Calculations on RhMnBaAs2 (space group I-4m2) with r2SCAN yield a Mn NQCC (absolute value) of 14.5 MHz, a highest Mn NQR frequency of 4.31 MHz, a Rh-site Vzz of 3.40 ×10²¹ V/m², a η of the EFG at Rh of 0.38, an As-site Vzz of -9.88 ×10²¹ V/m² and a η of the EFG at As of 0.56.
Calculations on Zn2PbK2Se4 (space group C2/m) with r²SCAN+rVV10 yield an avg. Bader vol. (K) of 22.4 Å3, an avg. Bader vol. (Pb) of 24.6 Å3, an avg. Bader vol. (Zn) of 14.4 Å3 and an avg. Bader vol. (Se) of 36.6 Å3.
Calculations on a sheet of Sr2FeO3Br (space group P4/nmm) (2 layers) with r²SCAN+D3(BJ) yield a cleavage energy of 0.3 J/m2.
With r2SCAN, we obtain for ScNiRh4Ga2 (space group P4/mmm) a minimum nickel–rhodium bond distance d_min of 2.57 angstrom, a minimum rhodium–gallium bond distance d_min of 2.57 angstrom and a minimum scandium–rhodium bond distance d_min of 2.67 angstrom.
Calculations on Au4Y5La (space group P4/mmm) with r2SCAN yield a minimum yttrium–gold bond distance d_min of 3.04 angstrom and a closest La–La contact distance of 3.59 angstrom.
Calculations on N incorporated on the O sublattice in barium cadmium tantalate (Ba3CdTa2O9) (space group P-3m1) (site 3e at 0.5 0 0) with HSE06 (remark: further charges may be stable) yield a (+3/+2) thermodynamic transition level above the valence band edge of 1.18 eV, a (+3/+2) thermodynamic transition level below the conduction band edge of 3.92 eV, a (+2/−1) thermodynamic transition level above the valence band edge of 1.89 eV and a (+2/−1) thermodynamic transition level below the conduction band edge of 3.20 eV.
With r2SCAN, we obtain for NiFeTi2Sb2 (space group R3m) a specific heat at constant volume at 298 K of 0.301 J/g·K.
Calculations on OsHo3 (space group Pnma) with r2SCAN yield a plasma energy of 2.07 eV, an RMS Fermi velocity of 2.59 ×10⁵ m/s, a resistivity–mean free path product (ρλ) of 32.3 ×10⁻¹⁶ Ω m², a minimum plasma energy ħω_p of 2.04 eV, a maximum Drude plasma frequency of 2.09 eV and a ρλ along the most favorable axis of 30.3 ×10⁻¹⁶ Ω m².
Calculations on MnCu2RbCl8 (space group P-1) with HSE06 yield a calculated band-gap energy of 1.6 eV.
With r²SCAN+SOC, we obtain for Pt6FeNb (space group P4/mmm) a niobium orbital moment m_orb for S ∥ a of 0.001 Bohr magnetons.
Calculations on the (011) surface of ZnSeO4·H2O (space group C2/c) (ending in O (out of 3 O) over 2 O (out of 3 O) and SeH) with r2SCAN yield a height of occupied surface states above the valence-band maximum (VBM) of 0.25 eV and an azimuthally averaged tensile surface stress of 0.9 N/m.
With r2SCAN, we obtain for the (201) surface of Cu6AlSi (space group Pmm2) an E_surf of 1.3 J/m2.
Calculations on FeSi(100) with a SnO2(100) overlayer with r²SCAN+rVV10 with HSE06 band edges yield a valence band offset Ev(SnO2) − Ev(FeSi) of -2.22 eV and a conduction band offset Ec(SnO2) − Ec(FeSi) of -0.82 eV.
With r2SCAN, we obtain for Ca6EuO17P4 (space group R-3m) a local magnetic moment on Eu of 6.88 Bohr magnetons.
With r²SCAN+rVV10, we obtain for C8H9BrN2O (space group P2_1) an electron effective mass along [010] of 1.1 m_0 and a me*[100] of 2.7 m_0.
With r2SCAN, we obtain for Sr2Mg3ZnSn4 (space group P-4m2) a ρ of 4.84 g/cm^3.
Calculations on Ga2AgTa (space group P4/mmm) with PET-OMat-S (machine-learned potential) yield an elastic stiffness coefficient c44 of 55.02 GPa, a VRH Poisson's ratio of 0.338, a speed of sound (longitudinal, polycrystalline) of 4.169 km s⁻¹, a polycrystalline shear wave velocity of 2.062 km s⁻¹ and a Debye temperature from elastic constants of 270.5 K.
With mBEEF, we obtain for the (010) surface of Au3In4Sb2 (space group Immm) (9.4 Å film) (remark: doubtful: it includes the strain energy of another functional's geometry) an E_surf of 0.4 J/m2.
With r2SCAN, we obtain for Sc2Fe3Co (space group R-3m) a heat of formation of -0.2 eV/atom.
With PET-OMATPES, in a cluster expansion on structures that the potential relaxed and DFT didn't, we obtain for TaVO4 (space group I41md) (pair: Ta V) an energy of ordering from the cluster expansion of a machine-learned force field of 28 meV atom⁻¹.
Calculations on YAcK2Se4 (space group P2/m) with PBEsol yield a lowest zone-center optical phonon frequency (negative if imaginary) of 56.12 cm⁻¹, an average ε∞ of 5.395 and a direction-averaged n(0) of 2.323.
Calculations on SbNS (space group P2_1/c) with r²SCAN+rVV10 shifted to the HSE06 gap yield a long-wavelength limit of the optical refractive index n∞ of 2.33, an optical dielectric constant of 5.41, a real refractive index (589 nm) of 2.59, a birefringence Δn at long wavelengths of 0.360, a birefringence at 589 nm of 0.595 and a direct absorption onset at α = 1 μm⁻¹ of 2.35 eV.
With r2SCAN, we obtain for CdAg4Ge2S7 (space group Cc) a conduction-band effective mass 31° off the bc-plane normal of 0.16 m_0, an effective electron mass at 31° to the c direction of 0.20 m_0 and an electron effective mass along [010] of 0.21 m_0.
Calculations on Gd3B2O6F3 (space group C2/c) with r2SCAN yield a heat of formation of -3.6 eV/atom.
Calculations on Li3Ge (space group Immm) with LDA yield a density of states within about 0.4 eV of the Fermi energy of 0.314 states/eV per atom.
With HSE06, we obtain for Ba4Ga(CN2)N3 (space group P21/c) a calculated smallest direct band-gap energy Eg,dir of 2.56 eV and a calculated band gap in the presence of spin-orbit coupling of 2.52 eV.
With HSE06+SOC, we obtain for free carriers (electrons) in BCBF (BaCa(BO3)F) (space group Cm) a peak thermoelectric power factor per relaxation time at 300 K of 3.0 ×10¹⁰ W/(m K² s), a peak thermoelectric power factor per relaxation time at 600 K of 8.3 ×10¹⁰ W/(m K² s) and a peak thermoelectric power factor per relaxation time at 900 K of 14 ×10¹⁰ W/(m K² s).
Calculations on Ni16Ta6Ge3Si4 (space group I4/mmm) with r2SCAN yield a G of 118 GPa and a Young's modulus (Y) of 304 GPa.
With r²SCAN+rVV10, we obtain for Yb3CeS6 (space group P2_1/m) a density of states at the Fermi energy including spin-orbit interaction of 1.36 per eV per atom.
Calculations on N incorporated on the O sublattice in maricite-type VMgAgO4 (site 8d at 0.11 0.55 0.68) with r²SCAN with HSE06 band edges yield an unpaired-electron count n_unp at a net charge of +1 of 2, an unpaired-electron count n_unp at a net charge of 0 of 1 and an unpaired-electron count n_unp at a net charge of -1 of 0.00.
Calculations on Fe3Ir2PdNi6 (space group Pmm2) (+2.4% biaxial strain in the (001) plane, other dimensions held) with PBEsol yield a density of states within about 0.4 eV of the Fermi energy of 1.049 states/eV per atom, a spin polarization P close to the Fermi level of -28.80 %, a max. atomic spin moment ms of 3.027 Bohr magnetons, a strain-induced change in total energy of 20.01 meV atom⁻¹ and a direction-averaged in-plane stress σip (positive for tension) of 10.81 GPa.
Calculations on Ga2Ti6P (space group P-62m) with MGGAC yield a density of states within about 0.2 eV of the Fermi energy of 0.725 states/eV per atom.